Calculated properties

Compound	Symmetry	Theory	Remark	Result
trigonal sodium silver scandium oxide NaAgSc2O4	P-3m1, #164	HSE06	-	unit-cell volume (Z = 1) 101.9 Å³; volume per atom 12.74 Å³
cubic scandium iridium oxide Sc2Ir2O7	Fd-3m, #227	r2SCAN	-	unit-cell volume (Z = 8) 957.4 Å³
orthorhombic Bi2Se2S	Pnma, #62	PET-OMat-S (machine-learned potential)	-	unit-cell volume 592.0 Å³; number of formula units Z 4; volume per atom 29.60 Å³
monoclinic magnesium beryllium chloride MgBe2Cl6	C2, #5	r²SCAN+rVV10	-	unit-cell volume (36 atoms) 754.9 Å³
zinc-blende GaP	F-43m	PBE+D3(BJ)	-	unit-cell volume 165.3 Å³; number of atoms in the cell 8
monoclinic CsRbTlInTe2	Pm, #6	LDA	-	unit-cell volume (12 atoms) 477.0 Å³
tetragonal erbium ruthenium nickel silicide ErRuNiSi2	I-4m2, #119	MACE-MPA-0 (machine-learned potential)	-	unit-cell volume (Z = 2) 157.3 Å³
cubic PuAl3 intermetallic	Pm-3m, #221	LDA	not the ground state	unit-cell volume 73.38 Å³; number of atoms in the cell 4
BeCdSi2As4	I-4	r2SCAN	-	unit-cell volume (Z = 2) 342.0 Å³
orthorhombic cadmium zinc phosphide CdZnP4	Pna2_1, #33	HSEsol	-	unit-cell volume 508.8 Å³; number of formula units Z 4; volume per atom 21.20 Å³
tetragonal GeGa2Te4	I-4m2, #119	PBEsol	-	unit-cell volume 376.1 Å³; number of atoms in the cell 14
orthorhombic calcium yttrium germanide CaYGe3	Immm, #71	r2SCAN	-	unit-cell volume (20 atoms) 451.6 Å³
B4Sb3As	P-43m	PET-OMAD-S (machine-learned potential)	-	unit-cell volume 133.7 Å³; number of atoms in the cell 8
cubic GdPd3 intermetallic	Pm-3m, #221	PBEsol	-	unit-cell volume 67.60 Å³; number of formula units Z 1
half-Heusler TaFeSb	-	PBEsol	-	unit-cell volume (Z = 4) 204.3 Å³
cubic Mn2O3	-	r2SCAN	-	unit-cell volume (Z = 16) 835.2 Å³; volume per atom 10.44 Å³
rhombohedral tin titanium selenide SnTi2Se6	R-3, #148	r²SCAN+D3(BJ)-ATM	-	unit-cell volume (hexagonal axes) 643.7 Å³; number of atoms in the cell 27; volume per atom 23.84 Å³
tetragonal CoPd4Ni2Ag intermetallic	P4mm, #99	MACE-MPA-0 (machine-learned potential)	-	unit-cell volume 113.2 Å³; number of formula units Z 1; volume per atom 14.15 Å³
NbSbO5	C2/c	r2SCAN	-	unit-cell volume 342.4 Å³; number of atoms in the cell 28
Mg8CoPd40Sb7	I4/mmm	r2SCAN	-	unit-cell volume 1874 Å³; number of atoms in the cell 112
Li2Ni2TiO5	C2/m	r2SCAN	-	unit-cell volume (60 atoms) 523.2 Å³
hexagonal hafnium tantalum nitride HfTaN2	P-6m2, #187	PBE	-	unit-cell volume (4 atoms) 44.68 Å³
cubic RbCdCl3	Pm-3m, #221	PW91	-	unit-cell volume 147.1 Å³; number of atoms in the cell 5
Ba2SiO4	P21/m	HSE06	-	unit-cell volume (Z = 2) 253.8 Å³
monoclinic barium strontium indium selenide Ba2SrIn2Se6	C2/m, #12	r²SCAN+rVV10	-	unit-cell volume 708.2 Å³; number of atoms in the cell 22
CsGeB3O7	Pna21	vdW-DF-cx	-	unit-cell volume 655.2 Å³; number of atoms in the cell 48; volume per atom 13.65 Å³
cubic GeTe	Fm-3m, #225	PBEsol	-	unit-cell volume 206.2 Å³; number of atoms in the cell 8
CuO	P42/mmc	LDA+U	-	unit-cell volume (Z = 2) 41.66 Å³; volume per atom 10.41 Å³
α-CaB4O7	-	PET-OMATPES (a learned potential that was trained on r²SCAN), at its own relaxed structure and not DFT's	-	unit-cell volume (Z = 8) 948.5 Å³
orthorhombic Nd3Ni4Ge2Si2	Immm, #71	PBE	-	unit-cell volume (Z = 2) 390.9 Å³; volume per atom 17.77 Å³
rhombohedral Y2Ga3Al3 intermetallic	R-3m, #166	MACE-MPA-0 (machine-learned potential)	-	unit-cell volume (hexagonal axes) 936.1 Å³; number of formula units Z 6; volume per atom 19.50 Å³
monoclinic YCuSnSe2S	Cc, #9	PBEsol	-	unit-cell volume 535.5 Å³; number of formula units Z 4